1. amorphous Ni<sub>50</sub>B<sub>33</sub>Mo<sub>17</sub>: r2SCAN (remark: a learned potential made the glass; this method failed its lab check) κ<sub>e</sub> + κ<sub>ph</sub> at 300 K 5.38 W m⁻¹ K⁻¹, κ<sub>e</sub> at 300 K 4.56 W m⁻¹ K⁻¹, κ<sub>lat</sub> at T = 300 K 0.82 W m⁻¹ K⁻¹